compound, space group, theory, result
bismuth orthoniobate (BiNbO4), "Cmmm, orthorhombic", PBEsol, conventional cell volume 168.1 Å³; number of atoms in the cell 12
BaAgCuBr5, C2/c, r2SCAN+rVV10, unit cell volume (32 atoms) 961.6 Å³
NiSc, "Pm-3m, cubic", r2SCAN, unit cell volume (Z = 1) 31.17 Å³
ZrNb3Al2C2, "P3m1, trigonal", optB88-vdW, volume of the conventional unit cell 122.4 Å³; number of formula units Z 1; volume per atom 15.30 Å³